With r²SCAN, we obtain for glassy tungsten-phosphorus (76 at.% W and 24 at.% P) (remark: a learned potential made the glass; not converged) a Seebeck coefficient at room temperature of -1.7 μV/K.

With r²SCAN, we obtain for glassy molybdenum-niobium (64 at.% Mo and 36 at.% Nb) (remark: a learned potential made the glass; not converged) a Seebeck coefficient at room temperature of 0.9 μV/K.